DFT results

formula & space group & functional & result \\
\hline
tetragonal CuRuY$_2$C & P4/mmm, No. 123 & r2SCAN & electrons per atom (filled shells, C 2p) 3.3; band centre from the Fermi level (filled shells, C 2p) -3.43 eV \\
CaRhPdSn2 & P4/nmm & r2SCAN & elastic constant (C11) 125 GPa; elastic constant (C12) 70.1 GPa; elastic constant (C13) 80.4 GPa; elastic constant (C33) 142 GPa; elastic constant (C44) 27.7 GPa; elastic constant (C66) 44.6 GPa \\